Computed values

| compound | symmetry | functional | remark | result |
|---|---|---|---|---|
| FeUSi | Pnma, #62 | r²SCAN | - | calculated density 10.8 g/cm3 |
| amorphous Zn70Sn18In12 oxide | - | r2SCAN+rVV10 | a learned potential made the glass | mass density (ρ) 6.07 g/cm3 |
| Co8Si | I4/mmm, #139 | r²SCAN | - | calculated density 8.50 g/cm3; energy of cohesion 4.75 eV per atom; density of states at the Fermi level 0.61 per eV per atom |
| NbMnCo | Imma | r²SCAN | - | calculated density 8.57 g/cm3; energy above the lowest-energy combination of other phases 101 meV/atom; energy of cohesion 4.87 eV per atom; density of states at the Fermi level 0.99 per eV per atom |
| CoNi6Al | P4/mmm | r²SCAN | - | calculated density 8.42 g/cm3; energy above the lowest-energy combination of other phases 14 meV/atom; energy of cohesion 4.73 eV per atom; density of states at the Fermi level 0.68 per eV per atom |
| Co3Mo3Nb | P-6m2, #187 | r²SCAN | - | calculated density 9.852 g/cm3; average nearest-neighbor distance 2.463 Å; lattice constant a 4.776 Å; c-axis lattice parameter 4.757 Å; average distance d_avg from Mo to the 14 nearest atoms 2.792 Å; average distance d_avg from Nb to the 14 nearest atoms 2.842 Å |
| amorphous SiBPOx (Si:B:P = 37:34:29) | - | r2SCAN+rVV10 | a learned potential made the glass | mass density (ρ) 2.29 g/cm3 |
| MoMgO3 | Pnma, #62 | r2SCAN+U | - | calculated density 5.22 g/cm3; energy above the lowest-energy combination of other phases 84 meV/atom |